Computed values

rhombohedral Ba4MgTe5 (R-3m, #166) by DFT-PBEsol → unit cell volume (hexagonal axes, 30 atoms) 1147 Å³
orthorhombic CsTa26Nb4S4 (Fmmm, #69) by DFT-r2SCAN → unit cell volume (Z = 4) 2722 Å³